Computed values

HSE06 + spin-orbit coupling predicts that holes in orthorhombic AgLaBaSe3 (Cmcm) has a thermoelectric power (TEP) at 300 K with doping of 1e+18 per cubic centimetre of 485 uV/K, a thermoelectric power (TEP) at 300 K with doping of 1e+19 per cubic centimetre of 292 uV/K, a thermoelectric power (TEP) at 300 K with doping of 1e+20 per cubic centimetre of 130 uV/K and a thermoelectric power (TEP) at 300 K with doping of 1e+21 per cubic centimetre of 37 uV/K. r²SCAN + spin-orbit coupling predicts that conduction-band electrons in monoclinic ZrAg2Sr2S5 (C2/m) (remark: The undoped crystal's own electrons and holes change the coefficient by 10 μV/K or more up to 10¹⁸ per cm³ at 600 K and up to 10¹⁹ at 900 K, and the second set's often at heavier doping and lower temperature too. Those values hang on the gap, and on giving electrons and holes the same relaxation time. r2SCAN usually makes a gap too narrow. HSE06 gives these bands a gap of 1.16 eV) has a thermoelectric power (TEP) at 300 K with doping of 1e+18 per cubic centimetre of -479 uV/K, a thermoelectric power (TEP) at 300 K with doping of 1e+19 per cubic centimetre of -286 uV/K, a thermoelectric power (TEP) at 300 K with doping of 1e+20 per cubic centimetre of -120 uV/K and a thermoelectric power (TEP) at 300 K with doping of 1e+21 per cubic centimetre of -25 uV/K. r²SCAN + spin-orbit coupling gives conduction-band electrons in tetragonal NaBa4CuO10C2 (I-42m) a thermoelectric power (TEP) at 300 K with doping of 1e+18 per cubic centimetre of -587 uV/K, a thermoelectric power (TEP) at 300 K with doping of 1e+19 per cubic centimetre of -389 uV/K, a thermoelectric power (TEP) at 300 K with doping of 1e+20 per cubic centimetre of -191 uV/K and a thermoelectric power (TEP) at 300 K with doping of 1e+21 per cubic centimetre of -34 uV/K. r²SCAN + spin-orbit coupling gives conduction-band electrons in trigonal AlSiSe3 (P-31m) a thermoelectric power (TEP) at 300 K with doping of 1e+18 per cubic centimetre of -283 uV/K, a thermoelectric power (TEP) at 300 K with doping of 1e+19 per cubic centimetre of -114 uV/K, a thermoelectric power (TEP) at 300 K with doping of 1e+20 per cubic centimetre of -66 uV/K and a thermoelectric power (TEP) at 300 K with doping of 1e+21 per cubic centimetre of -57 uV/K. r²SCAN + spin-orbit coupling predicts that holes in orthorhombic tungsten dioxydifluoride (Pmc21) has a thermoelectric power (TEP) at 300 K with doping of 1e+18 per cubic centimetre of 629 uV/K, a thermoelectric power (TEP) at 300 K with doping of 1e+19 per cubic centimetre of 430 uV/K, a thermoelectric power (TEP) at 300 K with doping of 1e+20 per cubic centimetre of 232 uV/K and a thermoelectric power (TEP) at 300 K with doping of 1e+21 per cubic centimetre of 53 uV/K. r²SCAN + spin-orbit coupling gives electrons in RbLi2(BH4)3 (P6222) a thermoelectric power (TEP) at 300 K with doping of 1e+18 per cubic centimetre of -415 uV/K, a thermoelectric power (TEP) at 300 K with doping of 1e+19 per cubic centimetre of -221 uV/K, a thermoelectric power (TEP) at 300 K with doping of 1e+20 per cubic centimetre of -67 uV/K and a thermoelectric power (TEP) at 300 K with doping of 1e+21 per cubic centimetre of -10 uV/K. r²SCAN + spin-orbit coupling gives electrons in RhIn3 (P42/mnm) (remark: The undoped crystal's own electrons and holes change the coefficient by 10 μV/K or more up to 10²¹ per cm³ at 300 K, up to 10²¹ at 600 K and up to 10²¹ at 900 K, and the second set's often at heavier doping and lower temperature too. Those values, of which some even have their sign reversed, hang on the overlap, and on giving electrons and holes the same relaxation time. HSE06 gives these bands no gap) a thermoelectric power (TEP) at 300 K with doping of 1e+18 per cubic centimetre of -2 uV/K, a thermoelectric power (TEP) at 300 K with doping of 1e+19 per cubic centimetre of -2 uV/K, a thermoelectric power (TEP) at 300 K with doping of 1e+20 per cubic centimetre of -2 uV/K and a thermoelectric power (TEP) at 300 K with doping of 1e+21 per cubic centimetre of 1 uV/K. HSE06 + spin-orbit coupling gives holes in CuPt-ordered Ga2AsP a thermoelectric power (TEP) at 300 K with doping of 1e+18 per cubic centimetre of 383 uV/K, a thermoelectric power (TEP) at 300 K with doping of 1e+19 per cubic centimetre of 210 uV/K, a thermoelectric power (TEP) at 300 K with doping of 1e+20 per cubic centimetre of 100 uV/K and a thermoelectric power (TEP) at 300 K with doping of 1e+21 per cubic centimetre of 40 uV/K. HSE06 + spin-orbit coupling gives conduction-band electrons in hexagonal MoW3S8 (P-6m2) a thermoelectric power (TEP) at 300 K with doping of 1e+18 per cubic centimetre of -471 uV/K, a thermoelectric power (TEP) at 300 K with doping of 1e+19 per cubic centimetre of -275 uV/K, a thermoelectric power (TEP) at 300 K with doping of 1e+20 per cubic centimetre of -102 uV/K and a thermoelectric power (TEP) at 300 K with doping of 1e+21 per cubic centimetre of -51 uV/K.